PET-OMat-S (machine-learned potential) predicts that TiW2NbSi4 (titanium tungsten niobium silicide) (space group Pmm2) has a unit cell volume of 122.5 Å³ and a number of formula units Z of 1.
SCAN gives Fe6SiSnGe (space group P-6) a unit cell volume of 115.9 Å³ and a number of formula units Z of 1.
PBE gives MoTi3S8 (space group Cmmm) a unit cell volume of 467.3 Å³ and a number of atoms in the cell of 24.
r2SCAN gives Sr2ZrTaO6 (space group Fm-3m) a unit cell volume of 547.1 Å³, a number of formula units Z of 4 and a volume per atom of 13.68 Å³.